Simulation summary

Q: What does r2SCAN+U give for Pb2Cu3B4O11 (space group P2/c)?
A: The Weiss temperature θ_W is -12 K.

Q: What does r²SCAN give for Zr₆Bi₂P (space group P6̄2m)?
A: The resistivity ρ at 300 K is 140.0 μΩ-cm.

Q: What does r²SCAN give for Hf2Zr3Sb3 (space group P63/mcm)?
A: The partial DOS of Hf 5d states at E_F per eV and Hf atom is 0.69, the partial DOS of Zr 4d states at E_F per eV and Zr atom is 1.11, the partial DOS of Sb 5s states at E_F per eV and Sb atom is 0.010 and the partial DOS of Sb 5p states at E_F per eV and Sb atom is 0.091.

Q: What does r2SCAN+U give for Mg₅VO₆ (space group C2/m) (at 600 K)?
A: The phonon thermal conductivity is 14 W/m·K, the monoisotopic lattice thermal conductivity is 14 W/m·K, the phonon thermal conductivity for a grain size of 100 nm is 9.6 W/m·K, the lattice heat diffusivity is 3.4 mm²/s, the volumetric heat capacity at constant volume is 4.05 MJ/(m³ K) and the heat-capacity-weighted anharmonic phonon linewidth as a percentage of frequency is 1.9.

Task: estimate the r2SCAN with HSE06 band edges result for a strontium-site vacancy in SrB₂S₄ (space group P2₁/c).
Answer: 0–0 transition energy for electron capture starting from charge state -1 2.73 eV, reorganisation energy λ for electron capture by a centre of charge -1 0.44 eV, mean phonon energy ħω for electron capture at q = -1 54 meV, lower-bound estimate of the Huang–Rhys parameter S for electron trapping in charge state -1 8.1, classical barrier for electron capture by multiphonon emission at a center of charge -1 3.00 eV and PL peak position for radiative electron capture by the -1 charge state 2.30 eV

Task: estimate the r²SCAN result for Ti₄TaC₅ (space group I4/m).
Answer: electric field gradient V_zz at Ti -0.25 ×10²¹ V/m², Ti quadrupolar asymmetry parameter η_Q 0.11, Ti quadrupolar coupling constant C_Q (absolute value) 1.47 MHz, position of the highest-frequency peak in the titanium NQR spectrum 0.316 MHz, electric field gradient V_zz at Ta -1.24 ×10²¹ V/m² and Ta quadrupolar asymmetry parameter η_Q 0.00

Task: estimate the r²SCAN result for substitutional gallium on the aluminum site (next to 3 As and 1 P) in Al₆PAs₅ (space group C222) (1 in 12).
Answer: calculated widest gap in the density of states around E_F 1.733 eV and calculated highest occupied to lowest unoccupied eigenvalue gap 1.733 eV

Q: What does LAK give for Ir₃Pt (space group P4/mmm)?
A: The electronic density of states near the Fermi level (within about 0.4 eV) is 1.002 states/eV per atom.

Q: What does r²SCAN give for Ni8SnGe (space group C2/m)?
A: The volume per atom is 12.7 Å³/atom.

Q: What does r²SCAN give for Nb3Au2 (space group I4/mmm)?
A: The root-mean-square displacement of Nb along one axis at 0 K is 0.034 angstrom and the root-mean-square displacement of Au along one axis at 0 K is 0.032 angstrom.

Q: What does GGA-PBEsol give for Rh₇Sn (space group Fm3̄m)?
A: The polycrystalline longitudinal elastic wave velocity v_l is 6.016 km s⁻¹, the transverse acoustic velocity v_T in polycrystalline form is 3.326 km s⁻¹ and the θ_D from elastic constants is 456.2 K.

Q: What does r2SCAN+rVV10 give for C₁₀H₁₂CuN₈O (space group P1̄)?
A: The calculated direct gap E_g^dir is 1.46 eV.

Q: What does dielectric-dependent PBE0 give for the interface between Zr₀.₆Ti₀.₄O₂ and 1L MoS₂ (remark: a learned potential made the glass; this method failed its lab check)?
A: The calculated band-gap energy of the gate insulator is 4.991 eV.

Q: What does r²SCAN give for PtCuZn₄ (space group C2/m)?
A: The Fermi-level density of states is 0.28 per eV per atom.

Task: estimate the r2SCAN+U+rVV10 result for MnInIBr₄ (space group C2/m).
Answer: n(Mn 3d) per atom summed over filled states 5.2, centre of gravity of the occupied Mn 3d states with respect to the top of the valence band -3.54 eV, n(In 5s) per atom summed over filled states 0.9, centre of gravity of the occupied In 5s states with respect to the top of the valence band -6.33 eV, n(In 5p) per atom summed over filled states 1.4 and n(I 5p) per atom summed over filled states 5.5

Q: What does r²SCAN give for AgZn₂F₅ (space group Cmcm)?
A: The B/G is 3.59, the longitudinal sound velocity v_L is 4.38 km s⁻¹, the transverse speed of sound is 1.97 km s⁻¹, the average acoustic velocity is 2.23 km s⁻¹, the Debye temp. is 283 K and the κ_L,min is 0.84 W/m·K.

Task: estimate the HSEsol result for IrCu₃ (space group P6₃/mmc).
Answer: calculated band gap 0.00 eV

Q: What does HSE06 + spin-orbit coupling give for BaMgSnSb2 (space group Cmc21)?
A: The a-axis Seebeck coefficient α_a (undoped, T = 300 K) is -12 μV/K, the a-axis Seebeck coefficient α_a (undoped, T = 600 K) is -27 μV/K, the a-axis Seebeck coefficient α_a (undoped, T = 900 K) is -38 μV/K, the intrinsic S_bb(300 K) is 19 μV/K, the intrinsic S_bb(600 K) is 28 μV/K and the intrinsic S_bb(900 K) is 27 μV/K.

Task: estimate the PBEsol on HSE06 bands + spin-orbit coupling result for ordered Mg₀.₂₅Zn₀.₇₅O (space group I4̄2m) (+1% uniaxial strain along [100]).
Answer: direction-averaged μ_e at 300 K 217.3 cm2/V·s, longitudinal electron mobility (parallel to stress, 300 K) 219.6 cm2/V·s and electron mobility μ_e at 300 K averaged over directions normal to the stress axis 216.2 cm2/V·s

Q: What does HSE give for KSr₂F₆ (space group Immm)?
A: The maximum magnitude of the atomic-sphere moment μ(F) is 0.48 μB.

Task: estimate the r2SCAN+U shifted to the HSE06 gap result for Na3Cr2VO6 (space group C2/m).
Answer: static refractive index n(0) 1.95, ion-clamped dielectric constant 3.80, 589 nm refractive index 1.99, long-wavelength birefringence 0.175, birefringence Δn at 589 nm 0.197 and reciprocal dispersive power 30

Q: What does r²SCAN give for BaTe₃O₇ (space group P2₁/c)?
A: The electron polaron coupling constant α is 5.40, the conduction-band polaron binding energy is 260 meV and the ⟨ħω_LO⟩ is 45 meV.

Q: What does PET-OMat-S (machine-learned potential) give for Au₂CuIn₂ (space group C2/m) (remark: doubtful: it relaxed to a cell whose proportions differ from the given one's by over 8%; without LO-TO splitting)?
A: The highest optical phonon frequency at Γ is 183 cm⁻¹.

Task: estimate the HSE result for the (100) surface of Sr2Ca2SbAsO (space group I4mm) (ending in Sr2Ca2SbAsO over Sr2Ca2SbAsO, from the bulk band edges).
Answer: surface ionization potential 3.77 eV

Q: What does r2SCAN+rVV10 with HSE06 band edges give for TaNi₂ (110) (I4/mmm) on InSbS₃ (001) (Pnma) (remark: this method failed a lab check: a barrier's change between two metals on one substrate)?
A: The electron barrier height is 0.249 eV and the hole barrier height is 1.90 eV.

Task: estimate the r²SCAN result for the 193Ir Mössbauer spectrum of Ni5Ir (space group Amm2).
Answer: δ_IS (Ir, rel. to Ir metal) 1.07 mm/s

Q: What does r²SCAN give for Sn₂P (space group Cmcm)?
A: The interband ε_2 at 0.5 eV is 61, the interband ε_2 at 0.75 eV is 61, the interband ε_2 at 1 eV is 68, the interband ε_2 at 1.25 eV is 67, the interband ε_2 at 1.5 eV is 47 and the interband ε_2 at 2 eV is 34.

Task: estimate the HSE12s result for Ba₂Sr₄Te₅S (space group P1̄).
Answer: calculated band gap 2.39 eV

Q: What does SOGGA11 give for LaFeSnN (space group P4/nmm) (spins ferromagnetic)?
A: The net magnetization is 0.52 μB per atom.

Q: What does HSE give for SrHg₄TeS₄ (space group C2)?
A: The calculated direct gap E_g^dir is 1.42 eV and the bandgap calculated with spin–orbit coupling (SOC) is 1.35 eV.

Q: What does r2SCAN+rVV10 give for NaBiCd2Cl8 (space group P2/m)?
A: The average atomic basin volume of sodium from Bader analysis is 8.8 Å3, the average atomic basin volume of bismuth from Bader analysis is 20.3 Å3, the average atomic basin volume of cadmium from Bader analysis is 16.1 Å3 and the average atomic basin volume of chlorine from Bader analysis is 30.9 Å3.

Q: What does an optimally tuned hybrid with spin-orbit coupling give for CsAgZrS₃ (space group P2₁/m)?
A: The calculated band gap is 1.98 eV.